DFT results

Formula  Space group  Functional  Result
RbIO3 (rubidium iodate)  R3m, No. 160  DFT-r2SCAN  unit cell volume (hexagonal axes) 281.0 Å³; number of atoms in the cell 15; volume per atom 18.73 Å³
Cr2N (dichromium nitride)  P-31m, No. 162  r2SCAN-L  volume of the conventional unit cell 90.81 Å³; number of formula units Z 3; volume per atom 10.09 Å³
AlB4O6N  P63mc, No. 186  DFT-r2SCAN  unit cell volume (Z = 2) 180.7 Å³
In2Al2PAs3  P3m1  DFT-PBEsol  cell volume V 197.7 Å³; number of atoms in the cell 8
Ta4B3  R3m  DFT-PBE  volume of the unit cell (hexagonal axes) 280.6 Å³; number of formula units Z 3; volume per atom 13.36 Å³
TaAgP2  R-3m, No. 166  DFT-PBEsol  volume of the unit cell (hexagonal axes) 198.2 Å³; number of formula units Z 3
VTiSi4  F222, No. 22  DFT-PBE  volume of the conventional unit cell 322.6 Å³; number of atoms in the cell 24; volume per atom 13.44 Å³
CuAgZnGeS4  I-4  r2SCAN0  conventional cell volume (16 atoms) 319.6 Å³
AuZn2  Fm-3m  WC  conventional cell volume (12 atoms) 216.5 Å³
AuN2Te  P-1  PET-OMat-S+D3(BJ) (machine-learned potential)  unit cell volume (8 atoms) 213.0 Å³
Ti3VO6  R3  SevenNet-l3i5 (machine-learned potential)  cell volume (hexagonal axes) 318.6 Å³; number of atoms in the cell 30
YSb2  P4/nmm, No. 129  DFT-PBEsol  volume of the unit cell 159.7 Å³; number of atoms in the cell 6; volume per atom 26.62 Å³
AlCuBe2Te4  I-42m, No. 121  DFT-HSE06  volume of the conventional unit cell (Z = 2) 398.9 Å³
BiSb3S6  P21/m, No. 11  r2SCAN+rVV10  unit cell volume 499.2 Å³; number of formula units Z 2
Ag3RuSc2  P4/mmm, No. 123  DFT-r2SCAN  volume of the unit cell 106.6 Å³; number of atoms in the cell 6; volume per atom 17.77 Å³
Ti2FeIr9  P4/mmm  DFT-r2SCAN  unit cell volume 169.4 Å³; number of atoms in the cell 12; volume per atom 14.12 Å³
WHf3C4  Pm-3m, No. 221  DFT-r2SCAN  unit cell volume 94.31 Å³; number of atoms in the cell 8
Mn2LaKO6  Fm-3m, No. 225  r2SCAN+U  conventional cell volume (Z = 4) 436.8 Å³
In3Ag6Au5  P3m1, No. 156  SevenNet-0 (machine-learned potential)  unit cell volume (14 atoms) 271.5 Å³
Cr2Ti3Li4O12  P-1, No. 2  PBE+U  unit cell volume (Z = 1) 212.1 Å³
ordered Si1.5Ge0.5C  Imm2, No. 44  MACE-MPA-0 (machine-learned potential)  unit cell volume 159.4 Å³; number of atoms in the cell 12; volume per atom 13.29 Å³
ordered Ta0.4Nb0.6C  C2/m, No. 12  DFT-PBEsol  unit cell volume (20 atoms) 219.8 Å³
AlSr2NaAs3  C2/m, No. 12  r2SCAN+rVV10  unit cell volume 1436 Å³; number of atoms in the cell 56
Pb3In4GeTe4  Pm, No. 6  r2SCAN+D3(BJ)  unit cell volume (Z = 1) 434.5 Å³